First-principles data

With r2SCAN, we obtain for La3Co7Ni2 (R-3m) a nearest neighbours (Co–Co) of 2.46 Å, a nearest neighbours (Co–Ni) of 2.49 Å, a nearest neighbours (La–Ni) of 2.86 Å and a nearest neighbours (La–Co) of 2.94 Å.
With r2SCAN+rVV10, we obtain for orthorhombic BaAuPuTe3 (Cmcm, No. 63) a nearest neighbours (Au–Te) of 2.76 Å, a nearest neighbours (Pu–Te) of 3.11 Å and a nearest neighbours (Ba–Te) of 3.48 Å.
Calculations on tetragonal Ta2CrFe (P4/mmm, No. 123) with r2SCAN yield a nearest neighbours (Ta–Cr) of 2.65 Å and a nearest neighbours (Ta–Fe) of 2.65 Å.
Calculations on tetragonal Pd2Al3 (I4/mmm, No. 139) with r2SCAN yield a nearest neighbours (Pd–Al) of 2.59 Å.
Calculations on tetragonal Pd7AlGe2 (I4/mmm, No. 139) with r2SCAN yield a nearest neighbours (Pd–Ge) of 2.48 Å, a nearest neighbours (Pd–Al) of 2.74 Å and a nearest neighbours (Pd–Pd) of 2.74 Å.
With r2SCAN, we obtain for monoclinic ordered Na1.5Li0.5NpN3 (C2/m, No. 12) a nearest neighbours (Np–N) of 1.97 Å, a nearest neighbours (Li–N) of 2.32 Å and a nearest neighbours (Na–N) of 2.45 Å.
With r2SCAN+rVV10, we obtain for orthorhombic Na2CdBr2Cl2 (Cmmm, No. 65) a nearest neighbours (Cd–Cl) of 2.67 Å, a nearest neighbours (Cd–Br) of 2.77 Å and a nearest neighbours (Na–Cl) of 2.78 Å.
With r2SCAN, we obtain for orthorhombic Y3Al4 (Immm, No. 71) a nearest neighbours (Al–Al) of 2.59 Å and a nearest neighbours (Y–Al) of 3.09 Å.
Calculations on triclinic Ag4Al5 (P-1, No. 2) with r2SCAN yield a nearest neighbours (Ag–Al) of 2.75 Å.
With r2SCAN+U, we obtain for monoclinic Mn3O2F4 (C2, No. 5) a nearest neighbours (Mn–O) of 1.89 Å and a nearest neighbours (Mn–F) of 1.98 Å.
Calculations on trigonal Sr3As2 (P-3m1, No. 164) with r2SCAN+rVV10 yield a nearest neighbours (Sr–As) of 3.08 Å.
Calculations on hexagonal CaZnPb (P63mc, No. 186) with r2SCAN yield a nearest neighbours (Zn–Pb) of 2.83 Å and a nearest neighbours (Ca–Zn) of 3.08 Å.